Computed values

Cu2IrO4 (No. 2) was studied in r²SCAN, where its unit cell volume (70 atoms) equals 723.1 Å³. Ge2S2SeTe (Pm) was studied in r2SCAN+D3(BJ), where its unit cell volume equals 137.1 Å³, its number of formula units Z equals 1 and its volume per atom equals 22.85 Å³. Cu2CdSiSTe2Se (No. 8) was studied in r2SCAN+SOC, where its unit cell volume (Z = 2) equals 387.2 Å³ and its volume per atom equals 24.20 Å³. Within GGA-PBEsol, Be3La2As4 (P-6m2) is found to have a unit cell volume (9 atoms) of 212.6 Å³.